First-principles data

According to DFT (r2SCAN), a neutral Pt-on-vanadium antisite (site 2 of 5) in V12Pt3As (space group Pmmm) (32-site supercell) has a DOS near EF (about ±0.4 eV) of 0.973 states/eV per atom.